Calculated properties

- tetragonal SnGa4Sb2Se (001) [#121], top layer half a plane of Ga, then SnSe and, on the other side, top layer half a plane of Ga, then 2 Sb: r²SCAN+rVV10 average surface formation energy 0.82 J/m^2, E_CBM − E_SS (lowest unoccupied surface state) 0.15 eV, mean direction-averaged surface stress (tensile positive) 0.4 N/m
- hexagonal FeGe [P6/mmm], (0001) surface, ending in 2 Ge over Fe3Ge and, on the other side, ending in Fe3Ge over 2 Ge: r2SCAN average surface formation energy 1.13 J/m^2, mean direction-averaged surface stress (tensile positive) 2.4 N/m
- tetragonal Pt2ErSi2 (101) [#139], top layer Er, then Pt and, on the other side, top layer Pt, then Si: r2SCAN average surface formation energy 1.44 J/m^2, mean direction-averaged surface stress (tensile positive) 1.2 N/m
- triclinic Bi4O7 (001) [#2], top layer O, then Bi: r2SCAN average surface formation energy 0.68 J/m^2, mean direction-averaged surface stress (tensile positive) 0.8 N/m
- monoclinic In3Rh2Y2 (001) [#12], top layer half a plane of In, then In and, on the other side, top layer half a plane of In, then Y: r2SCAN average surface formation energy 1.21 J/m^2, mean direction-averaged surface stress (tensile positive) 1.2 N/m
- tetragonal AlGa4Fe (001) [#140], top layer Al, then 2 Ga and, on the other side, top layer 2 Ga, then Fe: r2SCAN average surface formation energy 1.14 J/m^2, mean direction-averaged surface stress (tensile positive) 0.8 N/m
- cubic Al5AgS8 (311) [#216], top layer Al, then 2 S and, on the other side, top layer S, then S, Al and 2 Al: r2SCAN average surface formation energy 0.49 J/m^2, mean direction-averaged surface stress (tensile positive) 0.5 N/m
- rhombohedral BiCaO3 (10-17) [#146], top layer CaO, then O and, on the other side, top layer Bi, then O: r2SCAN average surface formation energy 0.81 J/m^2, mean direction-averaged surface stress (tensile positive) 0.8 N/m
- rhombohedral ordered ZnSe0.75S0.25 (10-116) [#160], top layer Zn4Se3S, then Zn4Se3S: r2SCAN average surface formation energy 0.44 J/m^2, mean direction-averaged surface stress (tensile positive) 0.3 N/m
- D03 CoFe3 (100) [#225], top layer 2 Fe, then FeCo and, on the other side, top layer FeCo, then 2 Fe: r2SCAN average surface formation energy 2.74 J/m^2, mean direction-averaged surface stress (tensile positive) 2.5 N/m
- kappa-phase Mo4Zr9O3 (10-10), top layer 2 Zr, then 2 Zr and 4 O and, on the other side, top layer Zr4Mo, then 2 Mo: r2SCAN average surface formation energy 1.91 J/m^2, mean direction-averaged surface stress (tensile positive) 2.4 N/m
- tetragonal Al8Fe4Zr (101) [#139], top layer Al, then Fe2Al2 and, on the other side, top layer Al, then ZrFe2Al2: r2SCAN average surface formation energy 1.94 J/m^2, mean direction-averaged surface stress (tensile positive) 0.9 N/m